First-principles data

We ran HSE06+D3 on C$_{3}$H$_{3}$BrN$_{2}$O$_{3}$ (P2$_{1}$/m) (-0.5% equibiaxial strain in (001)) and found that its calculated E$_{g}$ (direct) is 4.287 eV, its elastic strain energy is 0.129 meV/atom and its average in-plane stress (tensile positive) is -0.088 GPa.
When PbS2 (Pa-3) is calculated with DFT-PBEsol, the linear birefringence (e-ray index minus o-ray index) is 0.000.
When Tl3VO4 (Imm2) is calculated with DFT-r2SCAN, the first moment of the normalized thallium partial phonon density of states is 52 1/cm, the first moment of the normalized vanadium partial phonon density of states is 402 1/cm and the first moment of the normalized oxygen partial phonon density of states is 357 1/cm.
When In2GeO2 (Cmcm) is calculated with DFT-r2SCAN, the calculated E$_{g}$^dir is 0.87 eV.